## AuLaSnTe3 (No. 11)
r2SCAN+rVV10 results
mean Bader charge (La): 1.69 e
mean Bader charge (Au): -0.32 e
mean Bader charge (Sn): 0.78 e
mean Bader charge (Te): -0.72 e

## Mg5Y (No. 123)
r²SCAN results
elastic constant (C11): 57.0 GPa
elastic constant (C12): 31.3 GPa
elastic constant (C13): 33.3 GPa
elastic constant (C33): 55.9 GPa
elastic constant (C44): 48.8 GPa
elastic constant (C66): 35.6 GPa

## Ba6IrPd (No. 12)
r2SCAN+rVV10 results
volume: 48.2 Å³ per atom

## CoHfRh4Zn2 (No. 123)
r²SCAN results
volume: 14.1 Å³ per atom

## AsCdSeY (No. 160)
DFT-LDA results
energy of formation: -0.75 eV per atom

## Hf2Si2Zr (No. 127)
r²SCAN results
electrons per atom (filled shells, Hf 5d): 3.2
band centre from the Fermi level (filled shells, Hf 5d): -2.10 eV
electrons per atom (filled shells, Zr 4d): 3.1
band centre from the Fermi level (filled shells, Zr 4d): -1.54 eV
electrons per atom (filled shells, Si 3p): 3.0
band centre from the Fermi level (filled shells, Si 3p): -3.19 eV

## I4MnSn (No. 13)
r2SCAN+U+rVV10 results
barrier to sliding: 1.29 meV/Å²

## (100) Ba2O5Se surface (No. 107)
band alignment in G0W0 (on r2SCAN's bands) results
remark: a learned potential puts a cut that couldn't be used 0.16 J/m² lower
surface ionisation energy by G0W0 at the most stable face: 7.46 eV
surface electron affinity by G0W0: 2.78 eV